Calculated properties

Formula, Functional, Remark, Result
monoclinic ditellurium pentoxide (10-1) deposited on trigonal thulium oxysulfide (0001), r2SCAN+rVV10, -, work of separation 1.07 J/m²; shortest distance across 1.99 Å; interface dipole 0.99 eV
Al3Sc(111) on HfO2(210) (polar orthorhombic hafnia structure), r2SCAN+rVV10, this method failed its lab check, work of separation 1.40 J/m²; work of adhesion (at most twice the metal's surface energy) 1.40 J/m²; contact angle 94 degrees
P4mm BaTiO3(100) on Fd-3m CoAl2O4(100), r2SCAN+rVV10, -, work of separation 2.31 J/m²; shortest distance across 1.76 Å; interface dipole 0.0166 eV
tetragonal AlInP2 (100) [zincblende (110)] deposited on trirutile magnesium bismuthate (110), r2SCAN+rVV10, -, work of separation 4.50 J/m²; shortest distance across 1.61 Å
cubic zirconia (111) deposited on monoclinic vanadium pentoxide (001), r2SCAN+rVV10, -, work of separation 0.45 J/m²; shortest distance across 2.35 Å; interface dipole -0.05 eV
F-43m BeS(100) on Pnma BiF3(010), r2SCAN+rVV10, -, work of separation 1.36 J/m²; shortest distance across 1.60 Å; interface dipole 1.76 eV
hexagonal beryllium oxide (11-20) deposited on scheelite-type CaZnF4 (101), r2SCAN+rVV10, -, work of separation 1.06 J/m²; shortest distance across 1.63 Å; interface dipole 0.880 eV
Ta(110) on Ca-ended CaSnO3(010) (orthorhombic perovskite structure), r2SCAN+rVV10, this method failed its lab check, work of separation 1.63 J/m²; work of adhesion (at most twice the metal's surface energy) 1.63 J/m²; contact angle 115 degrees
"Fm-3m NaCl(100) on Pm-3m PbTiO3(100), fit 2", r2SCAN+rVV10, -, work of separation 0.386 J/m²; shortest distance across 2.53 Å; interface dipole -0.0797 eV
orthorhombic Y3GaO6 (110) deposited on monoclinic tantalum pentoxide (100), r2SCAN+rVV10, -, work of separation 1.15 J/m²; shortest distance across 2.00 Å; interface dipole -1.40 eV
orthorhombic lead(II) oxide (100) deposited on rhombohedral alumina (0001), r2SCAN+rVV10, -, work of separation 0.914 J/m²; shortest distance across 1.80 Å; interface dipole -1.38 eV
fluorite-type nickel disilicide (110) deposited on silicon carbide (110) (F-43m), r2SCAN+rVV10, this method failed a lab check: work of separation, work of separation 2.64 J/m²
cubic ruthenium aluminide (100) deposited on tetragonal zinc silicon arsenide (100), r2SCAN+rVV10, this method failed a lab check: work of separation, work of separation 4.05 J/m²
tetragonal tungsten monoboride (001) deposited on cubic titanium carbide (100), r2SCAN+rVV10, -, work of separation 4.76 J/m²; shortest distance across 2.10 Å; contact potential 0.165 eV
cubic LaMg (110) deposited on hexagonal PtSn (10-10), r2SCAN+rVV10, -, work of separation 2.71 J/m²; shortest distance across 2.86 Å; contact potential -1.13 eV
cubic zinc sulfide (100) deposited on orthorhombic TiP2S6 (100), r2SCAN+rVV10, -, work of separation 0.17 J/m²; shortest distance across 2.43 Å; interface dipole 0.58 eV